Computed values

[DFT (LDA)] CsMgSb (P4/nmm): unit cell volume = 201.7 Å³, number of atoms in the cell = 6
[DFT-r2SCAN] Sc4ZrN4 (I4/m): volume of the unit cell (Z = 2) = 232.7 Å³
[DFT (LDA)] K2SnNbO6 (Fm-3m): cell volume = 506.6 Å³, number of formula units Z = 4
[DFT-r2SCAN] Sn2Hg4Se5Te (P3m1): cell volume (12 atoms) = 378.7 Å³